Crystal; Space group; Case; Theory; Remark; Result
Fe3Al4; I4/mmm; (100) surface, 7.4 Å film; HISS; doubtful: the cells may be in different spin or electronic states, so their differences needn't come from the stated change; "density of states within about 0.2 eV of the Fermi energy 0.230 states/eV per atom; spin polarization P close to the Fermi level 40.11 %; largest local spin magnetic moment μ_spin 3.172 Bohr magnetons"
tetragonal Cd₃F₁₀Rb₄; I4/mmm; -; r²SCAN; -; energy separation between the two highest valence bands 0.02 eV
trigonal Cl₆CrCsPb; P312; -; r²SCAN + spin-orbit coupling; -; magnetic anisotropy energy (MAE) 0.019 meV per magnetic atom
monoclinic O₉PrTa₃; P2₁/m; (102̄) slab, slab: large; r²SCAN; -; NH₃ adsorption energy with the functional used in this calculation -1.08 eV